First-principles data

| Formula | Symmetry | Theory | Result |
|---|---|---|---|
| ScTiB4 | P6/mmm | r²SCAN | crystallographic density D_x 4.07 g/cc; energy above the convex hull of competing phases 2 meV/atom; cohesion energy 6.59 eV atom⁻¹; D(E_F) 0.24 per eV per atom |
| Sc3YN | Pm-3m | PBEsol | formation energy from the elements -0.59 eV atom⁻¹ |